DFT results

r2SCAN predicts that a dilute Mg solute in MnFe6Ga6 (Immm, #71) (remark: it replaces Mn) has an enthalpy of solution at saturation of 0.12 eV and a volume difference relative to the pure host of 2.5 Å³ per solute atom.
r2SCAN predicts that a dilute La solute in scandium monogermanide (ScGe) (Cmcm, #63) (remark: it replaces Sc) has an enthalpy of solution at saturation of 1.11 eV and a volume difference relative to the pure host of 17.7 Å³ per solute atom.
r2SCAN predicts that a dilute Si solute in VNiP (Pnma, #62) (remark: it replaces P) has an enthalpy of solution at saturation of -0.06 eV and a volume difference relative to the pure host of 1.1 Å³ per solute atom.
r2SCAN+rVV10 predicts that a dilute Mg solute in In4As3Se (I-42m) (remark: it replaces In) has an enthalpy of solution at saturation of -0.01 eV and a volume difference relative to the pure host of -13.2 Å³ per solute atom.